First-principles data

Compound  Symmetry  Theory  Result
HoCo₄Ni  #187  r2SCAN  unit cell volume (6 atoms) 81.12 Å³
ScZnSb  #129  r2SCAN+rVV10  unit cell volume 127.9 Å³; number of atoms in the cell 6